| Crystal | Symmetry | Case | Method | Remark | Result |
|---|---|---|---|---|---|
| Ta3Mo3B4 | Amm2 | - | r2SCAN meta-GGA | - | free-carrier plasma frequency 4.24 eV; RMS Fermi velocity 4.88 ×10⁵ m/s; electrical resistivity times electron MFP 14.0 ×10⁻¹⁶ Ω m²; smallest principal plasma frequency 3.94 eV; largest intraband plasma frequency 4.49 eV; resistivity × MFP along the best axis 12.6 ×10⁻¹⁶ Ω m² |
| rhombohedral V2SiSe5 | R-3m | - | r2SCAN+rVV10 | the magnetic order is undecided | largest atomic magnetic moment 1.86 Bohr magnetons; magnetization 0.28 T; magnitude of the spin polarisation of the Fermi-level density of states 97 %; energy by which FM order is favored over the best competing order 0.0 meV per magnetic atom |
| rhombohedral GaInZn3O6 | R3m | free carriers (electrons) | HSE06+SOC | - | Seebeck coefficient α for a doping density of 1e+18/cm³ at 600 K -408 μV K⁻¹; Seebeck coefficient α for a doping density of 1e+19/cm³ at 600 K -217 μV K⁻¹; Seebeck coefficient α for a doping density of 1e+20/cm³ at 600 K -72 μV K⁻¹ |
| CsRb2SbCl6 | R3 | - | HSE06 hybrid DFT | - | calculated smallest direct band-gap energy Eg,dir 4.54 eV; calculated band-gap energy (incl. SOC) 4.23 eV; calculated minimum direct band gap with spin-orbit coupling 4.23 eV |
| hexagonal PdZr6Ge2 | P-62m | - | r2SCAN meta-GGA | - | 4d-projected electron count per Zr site in the occupied bands 3.0; normalized first moment of the occupied Zr 4d projected density of states about EF -1.52 eV; 4d-projected electron count per Pd site in the occupied bands 9.0; normalized first moment of the occupied Pd 4d projected density of states about EF -4.27 eV; 4s-projected electron count per Ge site in the occupied bands 1.4; normalized first moment of the occupied Ge 4s projected density of states about EF -8.66 eV |
| monoclinic SnRhLa | C2/m | - | r2SCAN meta-GGA | - | interband ε2 at 0.5 eV 34; interband ε2 at 0.75 eV 30; interband ε2 at 1 eV 32; interband ε2 at 1.25 eV 22; interband ε2 at 1.5 eV 23; interband ε2 at 2 eV 16 |
| tetragonal BiY2O | P4/nmm | - | r2SCAN meta-GGA | - | intrinsic resistivity at 300 K 45.9 uOhm cm |
| orthorhombic Zn2HgSeTe2 | Imm2 | uniaxial strain ε = -0.5% along [010] | PET-MAD-S 1.6+D3(BJ) (machine-learned potential) | - | strain energy per atom 0.135 meV per atom; uniaxial stress σ (positive in tension) -0.302 GPa |
| rhombohedral YNa2RbCl6 | R3 | - | HSE06 hybrid DFT | - | calculated E_gap 6.74 eV |
| rhombohedral NbLiO3 | R3c | O_i, optimal growth conditions for forming the defect | r2SCAN with HSE06 band edges | further charges may be stable | defect formation enthalpy with the Fermi energy at midgap 2.85 eV |
| monoclinic C8H16N2NiS2 | C2/c | - | r2SCAN+rVV10 | - | calculated smallest direct band-gap energy Eg,dir 1.92 eV |
| monoclinic WTbN3 | P2_1/m | - | r2SCAN shifted to the HSE06 gap | 4f levels left out | direct absorption onset at α = 1 μm⁻¹ 2.90 eV; calculated energy difference ΔE (absorption onset minus band gap) 0.13 eV; direct absorption onset at α = 10 μm⁻¹ 3.24 eV; direct absorption coefficient at 589 nm 0.00 per μm; maximum theoretical PV efficiency for a 0.5-micrometer-thick absorber (direct absorption only) 5.4 % |
| rhombohedral ZnMgO2 | R-3m | - | r2SCAN meta-GGA | - | vibrational frequency with the highest IR intensity 356 cm⁻¹; integrated molar absorption coefficient of the strongest IR band 1431 km/mol; sum of infrared (IR) band intensities 2491 km/mol; highest infrared-active longitudinal optical mode frequency 657 cm⁻¹ |
| monoclinic AuCrS2O8 | C2/m | - | r2SCAN+U | - | Vzz(Cr) 1.15 ×10²¹ V/m²; asymmetry parameter of the electric field gradient at Cr 0.34; magnitude of the Cr quadrupole coupling constant 4.15 MHz; highest zero-field quadrupole resonance frequency of the Cr nuclei 2.12 MHz; Vzz(S) 1.77 ×10²¹ V/m²; asymmetry parameter of the electric field gradient at S 0.71 |
| La2Ni4Ge3Sb | P4mm | - | r2SCAN meta-GGA | - | density of states at the Fermi level 0.68 per eV per atom |
| rhombohedral SnPb3O6 | R-3 | uniaxial strain ε = -1% along [11-20] | GGA-PBEsol | - | frequency of the lowest Γ-point optical mode (negative values denote imaginary frequencies) 64.64 cm⁻¹; orientationally averaged electronic relative permittivity εr,∞ 7.542; polarization-averaged long-wavelength refractive index 2.746 |
| Mg2RuInGa2 | C2/m | - | OFR2 | - | density of states within about 0.4 eV of the Fermi energy 0.413 states/eV per atom |
| monoclinic Nb5HfC6 | C2/m | - | r2SCAN meta-GGA | - | Vzz(Hf) -1.43 ×10²¹ V/m²; asymmetry parameter of the electric field gradient at Hf 0.08; magnitude of the Hf quadrupole coupling constant 116 MHz; highest zero-field quadrupole resonance frequency of the Hf nuclei 24.9 MHz |
| TaPd4Au4 | I4/mmm | - | r2SCAN meta-GGA | - | CIELAB lightness 83; CIE a* 1; CIELAB b* 3; C* (CIELAB color) 3 |
| BaSi4O9 | P-6c2 | Ba 3d core level, reference: barium, in space group 229 | r2SCAN meta-GGA | - | core-level binding energy referenced to the VBM 778.82 eV; core-level shift -1.68 eV; initial-state core-level shift -4.17 eV; final-state part of the XPS binding energy shift 2.50 eV |
| SrNiPuS3 | Cmcm | - | r2SCAN meta-GGA | - | free-carrier plasma frequency 0.79 eV; RMS Fermi velocity 0.97 ×10⁵ m/s; electrical resistivity times electron MFP 95.3 ×10⁻¹⁶ Ω m²; smallest principal plasma frequency 0.33 eV; largest intraband plasma frequency 1.14 eV; resistivity × MFP along the best axis 46.3 ×10⁻¹⁶ Ω m² |
| monoclinic TiSnO4 | Cm, no. 8 | substitutional thulium on the tin site, 2a site (0.68, 0, 0.15), most favorable growth conditions for the defect | r2SCAN with HSE06 band edges | - | E_f(q = +1, EF = E_VBM) 1.80 eV; E_f(q = -1, EF = E_VBM) 2.60 eV |
| In2Ge2O7(010)/Ca2ZnN2(001) interface | - | - | r2SCAN+rVV10 | - | separation work 1.63 J/m2; shortest interatomic distance across the interface 2.12 Å; potential step due to the interface dipole 2.23 eV |
| tetragonal AgCoTi2 | P4/mmm | - | r2SCAN meta-GGA | - | Vzz(Ti) 1.70 ×10²¹ V/m²; asymmetry parameter of the electric field gradient at Ti 0.00; magnitude of the Ti quadrupole coupling constant 10.2 MHz; highest zero-field quadrupole resonance frequency of the Ti nuclei 2.18 MHz; Vzz(Co) 1.60 ×10²¹ V/m²; asymmetry parameter of the electric field gradient at Co 0.00 |
| orthorhombic Rh2BaGe4S6 | Pbca | As_S, Wyckoff 8c, x = 0.13, y = 0.22, z = 0.88, in the chemical potential limit that most favors the defect | r2SCAN with HSE06 band edges | - | E_f(q = -1, EF = E_VBM) 1.70 eV |
| monoclinic YbLiP4O12 | C2/c | - | r2SCAN shifted to the HSE06 gap | - | static refractive index n(0) 1.55; high-frequency dielectric constant 2.39; index of refraction n for 589 nm light 1.56; birefringence Δn at long wavelengths 0.028; optical birefringence at 589 nm 0.029; reciprocal dispersive power 100 |
| rhombohedral Co4NbTi | R3m | - | r2SCAN meta-GGA | doubtful | E_f -0.15 eV per atom |
| monoclinic ordered Cs1.5K0.5NaAs | C2/m | - | HSE06 hybrid DFT | - | calculated E_gap 0.55 eV |
| NaYP4O12 | P21/c | - | HSE06 hybrid DFT | - | calculated smallest direct band-gap energy Eg,dir 7.72 eV; calculated band-gap energy (incl. SOC) 7.72 eV |
| monoclinic CoV2O10P2 | P2_1/c | - | r2SCAN+U | - | electron density-of-states effective mass 16 m_e; effective density of states at the conduction band edge at room temperature 1.6e+21 cm^-3; ΔE to next CB (same spin) 0.00 eV; hole mass 17 m_e; mdh* 11 m_e; effective density of states at the valence band edge at room temperature 9.5e+20 cm^-3 |
| monoclinic Sb3SeCl7 | Cm | - | r2SCAN+rVV10 | - | mean Sb Bader volume 22.0 Å3; mean Se Bader volume 31.6 Å3; mean Cl Bader volume 32.9 Å3 |
| 3R-MoS2 | - | Vac_S, 3a site, fractional coordinates 0, 0, 0.42, growth limit where the defect forms most readily | r2SCAN+rVV10 with HSE06 band edges | - | E_f(q = 0, EF = E_VBM) 1.64 eV; E_f(q = -1, EF = E_VBM) 2.58 eV; E_f(q = -2, EF = E_VBM) 4.09 eV; E_f(q = -3, EF = E_VBM) 5.86 eV |